Compound  Symmetry  System  Theory  RPA energy of atop CO relative to its most stable non-atop site [eV]
Rh3Cu2Sb  P-3m1  (11-20) surface  the study of adsorption in the RPA (on RPBE's orbitals and structures)  0.04